Computed values

* Im-3m Nb(100) on Pnma Cs2S(001), lattice match 4: r2SCAN+rVV10 shortest distance across 2.61 Å, interface dipole 3.05 eV
* P41212 SiO2(100) on P21/c Ba3As14(010): r2SCAN+rVV10 shortest distance across 2.35 Å
* Fm-3m Ir(110) on F-43m InSb(110): r2SCAN+rVV10 shortest distance across 2.65 Å, interface dipole 0.91 eV
* P6_3/mmc Zr3Al3C5(0001) on Fm-3m CdF2(111): r2SCAN+rVV10 shortest distance across 1.76 Å, interface dipole -1.37 eV
* Pm-3m ErMg(100) on Pnma GeS(100), fit 2: r2SCAN+rVV10 shortest distance across 2.53 Å, interface dipole -0.804 eV
* C2/m Ni3Sn4(100) on Pnna GeAsSe(001): r2SCAN+rVV10 shortest distance across 2.25 Å
* I4/mcm Hf2Si(211) on P6_3/mmc MoTe2(0001): r2SCAN+rVV10 shortest distance across 2.62 Å, interface dipole -0.12 eV
* Fm-3m Ag(111) on Pnma MgB4(100): r2SCAN+rVV10 shortest distance across 2.29 Å, interface dipole 0.607 eV
* Fm-3m Pb(100) on F-43m BAs(110): r2SCAN+rVV10 shortest distance across 2.51 Å, interface dipole -1.43 eV
* Pm-3n V3Si(110) on Pm-3m SrTiO3(110): r2SCAN+rVV10 shortest distance across 1.85 Å, interface dipole -0.0878 eV
* Pmmn Cu3Al(100) on P63mc CdBr2(0001) [4H polytype]: r2SCAN+rVV10 shortest distance across 3.14 Å, interface dipole 0.49 eV
* Pm-3m CuAu3(111) on R-3m Sb2Te3(0001): r2SCAN+rVV10 shortest distance across 2.73 Å, interface dipole 0.720 eV
* Fm-3m Ag(111) on R3m GeTe(11-20): r2SCAN+rVV10 shortest distance across 2.58 Å, interface dipole 0.0330 eV
* Fm-3m Ag(100) on I-43m Ca4Al6O13(100), lattice match 2: r2SCAN+rVV10 shortest distance across 2.25 Å, interface dipole 2.10 eV
* P-3m1 Ti2O(01-11) on P4_12_12 MgAs4(100), lattice match 2: r2SCAN+rVV10 shortest distance across 2.37 Å, interface dipole -0.852 eV
* Fm-3m K2Se(110) on P3_221 SiO2(10-10), lattice match 2: r2SCAN+rVV10 shortest distance across 2.18 Å